Formula	Symmetry	Method	Result
RhAl3S6	R-3	r2SCAN+D3(BJ)-ATM	cell volume V (hexagonal axes) 518.7 Å³; number of atoms in the cell 30; volume per atom 17.29 Å³
In1 Sb1 Se3	Pnma, No. 62	r2SCAN+rVV10	cell volume V (Z = 4) 542.0 Å³
Al8 Mo1 Ni1 Ta1 Ti1	P3m1, No. 156	PBEsol	cell volume V (Z = 1) 178.2 Å³
Zn2STe	P63mc	PBEsol	cell volume V 187.7 Å³; number of atoms in the cell 8; volume per atom 23.47 Å³
Mo1 S3 Se1 V1	Pm, No. 6	r2SCAN+D3(BJ)	cell volume V 218.3 Å³; number of atoms in the cell 12
rhombohedral S	R-3	r2SCAN	cell volume V (hexagonal axes, 18 atoms) 457.9 Å³; volume per atom 25.44 Å³
CO2	P42/mnm	SevenNet-l3i5 (machine-learned potential)	cell volume V (6 atoms) 62.83 Å³
spinel CdFe2O4	Fd-3m	MACE-MPA-0 (machine-learned potential)	cell volume V 694.6 Å³; number of formula units Z 8
Au4 Hf1 Hg1	C2/m, No. 12	HISS	cell volume V 224.2 Å³; number of formula units Z 2
Al3 As2 Cu1 Se2	P4̄m2, No. 115	HSE06	cell volume V 179.4 Å³; number of atoms in the cell 8
Au1 Hf1 In1	F4̄3m, No. 216	r2SCAN	cell volume V 264.9 Å³; number of formula units Z 4
Nb5 Sn1	C2/m, No. 12	r2SCAN	cell volume V (Z = 2) 222.5 Å³
AgLi6BiO6	R-3m	MACE-MPA-0 (machine-learned potential)	cell volume V (hexagonal axes) 461.4 Å³; number of formula units Z 3; volume per atom 10.99 Å³
cuprite (Cu₂O)	-	r2SCAN	cell volume V 76.53 Å³; number of formula units Z 2
H3 In1 O4 Sr1	P1, No. 1	PBEsol	cell volume V (9 atoms) 102.8 Å³; volume per atom 11.42 Å³
Au2 Ge1 Mn1 S4	I4̄, No. 82	PBEsol	cell volume V (Z = 2) 332.8 Å³
NbV	Pm-3m	PBE	cell volume V (Z = 1) 31.67 Å³
Cl6 Cs2 K1 Tl1	Fm3̄m, No. 225	r2SCAN	cell volume V 1367 Å³; number of formula units Z 4; volume per atom 34.17 Å³
WMoSe4	Pmmn	PET-OMAD-S+D3(BJ) (machine-learned potential)	cell volume V 225.0 Å³; number of formula units Z 2
MnFeGa	P63/mmc	r2SCAN	cell volume V (6 atoms) 79.14 Å³
fcc Sb	-	LDA	cell volume V (4 atoms) 102.5 Å³
C1 S2	C2/c, No. 15	r2SCAN+D3(BJ)	cell volume V 317.6 Å³; number of formula units Z 4; volume per atom 26.47 Å³
Cd2Zn4Se3Te3	P3m1	HSE06	cell volume V 335.3 Å³; number of atoms in the cell 12
As1 In2 Mg1	Cm, No. 8	WC	cell volume V 195.5 Å³; number of formula units Z 2